DFT results

DFT (r2SCAN) run on Ba4GaIr2O10 (Cmc2_1, no. 36) finished: 11 component of the elastic stiffness tensor in Voigt notation = 178 GPa, 12 component of the elastic stiffness tensor in Voigt notation = 75.7 GPa, 13 component of the elastic stiffness tensor in Voigt notation = 60.6 GPa, 22 component of the elastic stiffness tensor in Voigt notation = 157 GPa, 23 component of the elastic stiffness tensor in Voigt notation = 85.7 GPa, 33 component of the elastic stiffness tensor in Voigt notation = 158 GPa
DFT (r2SCAN) run on B4O7Pb (Pmn2_1, no. 31) finished: max. longitudinal piezo coefficient e = 0.84 C m⁻², largest longitudinal piezoelectric modulus d = 2.5 pC/N, largest shear component of the piezoelectric strain tensor = 4.3 pC/N, magnitude of d_h = 5.0 pC/N, effective g_33 along the optimum direction = 20.1 mV m/N, highest thickness coupling coefficient k_t² = 1.6 %
DFT (r2SCAN) run on CuGa2Sc3 (P-3m1, no. 164) finished: optical absorption per unit volume of a small spherical particle in water between 400 and 700 nm = 15 μm²/μm³, optical absorption per unit volume of a small spherical particle in water between 700 and 1350 nm = 4.9 μm²/μm³
hybrid DFT (HSE06) run on rutile O2Sn, (In_Sn–Va_O) defect complex finished: total magnetisation (charge state +1) = 0 μB
r2SCAN shifted to the HSE06 gap run on AgF6Pu (P-31c, no. 163) finished: calculated offset of the absorption onset above the band gap = 0.49 eV, photon energy at which the direct absorption coefficient reaches 10 μm⁻¹ = 2.21 eV, optical absorption coefficient for vertical transitions at a wavelength of 589 nm = 0.0090 per μm, ideal solar conversion efficiency of a 0.5 micron thick PV cell without phonon-assisted absorption = 16.0 %
DD-RSH-CAM run on Te2SeO7 (Pmn21), Mn on Te's site finished: E(2−/3−) - E_VBM = 5.70 eV, E_CBM - E(2−/3−) = 0.16 eV
DFT (LDA) run on Cu9MgSn2 (R-3m, no. 166) finished: average DOS within approximately ±0.4 eV of the Fermi level = 0.346 states/eV per atom
DFT (r2SCAN) run on Ag2Ga6Sr (Immm, no. 71) finished: perceptual lightness L* = 83, a* = -1, color parameter b* = 2, CIELAB chroma C* = 2
DFT (PBEsol) run on BaBiRb (P6_3/mmc, no. 194) finished: elastic stiffness coefficient c44 = 15.65 GPa, VRH Poisson's ratio = 0.233, polycrystalline longitudinal sound velocity = 2.614 km s⁻¹, polycrystalline shear wave velocity = 1.543 km s⁻¹, Debye characteristic temperature from elastic data = 148.1 K
MACE-MPA-0 (machine-learned potential) run on KH3N3C3O3Cl (R3m, no. 160) finished: mean atomic volume = 15.0 Å3/atom
DFT (r2SCAN) run on Hf4ON (I41md) finished: n(Hf 5d) per atom summed over filled states = 2.8, occupied Hf 5d band centre relative to E_F = -2.40 eV, n(O 2p) per atom summed over filled states = 4.8, occupied O 2p band centre relative to E_F = -7.64 eV, n(N 2p) per atom summed over filled states = 4.0, occupied N 2p band centre relative to E_F = -5.55 eV
DFT (r2SCAN) run on AuBa4Sn (C2/c, no. 15), Mössbauer signal from 119Sn nuclei finished: Sn IS vs. CaSnO3 or SnO2 = 1.98 mm/s
DFT (r2SCAN) run on GaAlN2 (Cm), -2.4% biaxial strain in the (001) plane finished: hole conductivity effective mass (directional harmonic mean) = 0.642 m_0, energy relative to the unstrained structure = 16.80 meV/atom, mean biaxial stress (tension positive) = -10.33 GPa
MS-B86bl run on TaTi (P4/nmm, no. 129), (4,4) superlattice finished: mean atomic volume = 17.6 Å3/atom
DFT (r2SCAN) run on Li2O7Si3 (Pbcm, no. 57), T = 600 K finished: median MFP of heat-carrying phonons = 2.5 nm, median group velocity of heat-carrying phonons = 2.8 km s⁻¹, τ_median of heat-conducting phonons = 0.93 ps
r2SCAN+U run on CoF6SnZn (P312, no. 149) finished: shortest Zn–F bond length = 2.03 angstrom, shortest Co–F bond length = 2.05 angstrom, shortest Sn–F bond length = 2.41 angstrom
r2SCAN with spin–orbit coupling run on TiAs2O7 (C2/c), holes finished: Seebeck coefficient (1e+18 cm⁻³ doping, 300 K) = 683 μV/K, Seebeck coefficient (1e+19 cm⁻³ doping, 300 K) = 485 μV/K, Seebeck coefficient (1e+20 cm⁻³ doping, 300 K) = 289 μV/K, Seebeck coefficient (1e+21 cm⁻³ doping, 300 K) = 114 μV/K
DFT (PBEsol) run on ordered Mg0.2Zn0.8O (I-4, no. 82) finished: lowest optical phonon frequency at Γ (imaginary shown as negative) = 130.4 cm-1
DFT (r2SCAN) run on Rb2CuBrF6 (I4/mmm) finished: energy above the ground-state hull = 63 meV/atom, cohesion energy = 3.23 eV/atom, density = 3.92 g/cm3
MACE-MPA-0 (machine-learned potential) run on L11 PdPt finished: lowest optical phonon frequency at Γ (imaginary shown as negative) = 91.86 cm-1
DFT (r2SCAN) run on CaP4Si2Sr (I-4, no. 82) finished: NLO coefficient d_powder = 20.7 pm/V, largest second-harmonic generation d coefficient for all-parallel polarisations = 28.3 pm/V, Miller's ratio = 0.047 pm/V
hybrid DFT (HSE06) run on BaHfO6SrZr (P2_1, no. 4) finished: electronic contribution to the dielectric constant = 4.07, optical index n = 2.02, birefringence = 0.012, sub-bandgap reflectance = 0.114, electronic polarizability = 17.2 Å³ per formula unit
DFT (r2SCAN) run on HO5SY (P2_1/c, no. 14) finished: compression modulus = 70 GPa
DFT (r2SCAN) run on α-PTa3, (100) surface, TaP termination above Ta finished: WF = 3.76 eV
DFT (LDA) run on Nb5Ta2, film, in (0001) orientation,, thickness ≈ 13 Å, indexed as {111} in the underlying cubic cell finished: WF = 4.13 eV
r2SCAN+rVV10 run on Cl2Se2Th (C2/m, no. 12) finished: EFG tensor eigenvalue V_zz for Th = -8.70 ×10²¹ V/m², (V_xx − V_yy)/V_zz at the Th site = 0.10, absolute value of eQV_zz/h at the thorium nucleus = 654 MHz, position of the highest-frequency peak in the thorium NQR spectrum = 196 MHz, EFG tensor eigenvalue V_zz for Cl = 4.06 ×10²¹ V/m², (V_xx − V_yy)/V_zz at the Cl site = 1
vdW-DF3-opt2 run on MgTe2 (P-3m1) finished: total magnetic moment per atom = 0.00 μB per atom
hybrid DFT (HSE06) run on InN4ScY2 (I-4m2, no. 119) finished: calculated smallest direct gap = 1.880 eV
hybrid DFT (HSE06) run on CdFe2O4 spinel ferrite finished: electronic contribution to the dielectric constant = 4.90, optical index n = 2.21, birefringence = 0.000, sub-bandgap reflectance = 0.143, electronic polarizability = 11.2 Å³ per formula unit; vs observed: refractive index = 2.39 (at 589 nm)
DFT (r2SCAN) run on C2RhU2 (I4/mmm, no. 139) finished: ρλ figure of merit along the worst transport axis = 30.7 ×10⁻¹⁶ Ω m², spin polarization P of the electric current = 10 %
r2SCAN+rVV10 run on Zn2Sn2SbP3 (C2), at 300 K finished: frequency at 50% cumulative lattice thermal conductivity = 46 cm-1, frequency at 90% cumulative lattice thermal conductivity = 86 cm-1
LAK run on Au4GeP10 (R3m, no. 160), P_Au^{0} (4-fold site), vs. pure elements, 30 atoms/cell (remark: doubtful: it includes the strain energy of another functional's geometry) finished: formation energy E_f = 3.65 eV